First-principles data

TiTcPtAl (F-43m)
functional: PBEsol
E_form: -0.85 eV atom⁻¹

ZrRh2Cu (#123)
functional: r2SCAN
Zr 4d electron count per atom (filled states): 3.0
normalized first moment of the occupied Zr 4d projected density of states about EF: -2.91 eV
Rh 4d electron count per atom (filled states): 8.4
normalized first moment of the occupied Rh 4d projected density of states about EF: -2.34 eV
Cu 3d electron count per atom (filled states): 9.7
normalized first moment of the occupied Cu 3d projected density of states about EF: -2.64 eV